Calculations on RbHgSbSe₃(0 0 1) surface (P2₁/c) (top layer Sb, then Se, from the bulk band edges) with r2SCAN+rVV10 yield a surface electron affinity of 3.2 eV. Calculations on the (100) surface of InAlSe2 (C2/c) (12.0 Å film) with LDA yield a surface electron affinity of 5.3 eV. With r²SCAN, we obtain for InGa₂AlS₆(0 0 1) surface (C2/c) (t_film = 9.3 Å) a surface electron affinity of 4.8 eV. Calculations on defect chalcopyrite zinc indium selenide(0 0 1) surface (top layer half a layer of In, then 2 Se, from the bulk band edges) with r2SCAN+rVV10 yield a surface electron affinity of 4.3 eV. With HSE, we obtain for Rb₂Ag(SCN)₃(1 1 0) surface (P2₁/c) (top layer Rb, then N and N, from the bulk band edges) a surface electron affinity of 1.3 eV. With r²SCAN, we obtain for Hf₂Pd₂InSb(1 0 1) surface (I4̄2d) (top layer Pd, then HfSb, from the bulk band edges) a surface electron affinity of 3.7 eV. With HSE, we obtain for iron trialuminide(1 0 1) surface (P4₂/mnm) (top layer half a layer of Al, then Al and Al, from the bulk band edges) a surface electron affinity of 3.6 eV. With r²SCAN, we obtain for β-silicon triboride(1 1 0) surface (top layer B, then 2 B, from the bulk band edges) a surface electron affinity of 3.4 eV.